Computed values

formula & symmetry & theory & formation energy per atom [eV atom⁻¹] \\
\hline
hydrogen chloride & Cmc21 & r2SCAN+rVV10 & -0.6 \\
AgCuAl & P3m1 & SevenNet-0 (machine-learned potential) & -0.1 \\
Li4Fe2Ti2O9 & Cmmm & r2SCAN+U & -2.5 \\
HfNbC2 & P4/mmm & r2SCAN & -0.9 \\
SrCaO2 & P63/mmc & r2SCAN & -3.0 \\
Eu2Pt2Al5Ga & Amm2 & MACE-MPA-0 (machine-learned potential) & -0.8 \\
rubidium cyanate & Cm & r2SCAN+rVV10 & -1.1 \\
KH4BO4 & I-4 & r2SCAN & -1.6 \\